Calculated properties

Ca₅Sn₂P₆ (Pbam)
functional: r2SCAN meta-GGA
B/G: 1.71
longitudinal sound velocity: 5.30 km/s
transverse acoustic velocity: 3.04 km/s
mean sound speed: 3.38 km/s
T_Debye: 349 K
κL,min: 0.76 W m-1 K-1

Ti₅Ru₄Al (P4/mmm)
functional: r2SCAN meta-GGA
remark: metallic, and in good metals electrons carry most of the heat
B/G: 1.97
longitudinal sound velocity: 6.61 km/s
transverse acoustic velocity: 3.64 km/s
mean sound speed: 4.06 km/s
T_Debye: 493 K
κL,min: 1.3 W m-1 K-1